Calculated properties

scandium niobium boride (ScNb₂B₆) (P6/mmm); HSE06 hybrid DFT; formation energy from the elements -0.95 eV atom⁻¹
NaPb2BiBr8 (P2/m); r2SCAN + spin-orbit coupling; valence-band spin splitting 0.00 meV; valence-band spin-splitting coefficient α 0.00 eV Å; spin splitting Δ_CB 0.00 meV; conduction-band spin-splitting coefficient α 0.00 eV Å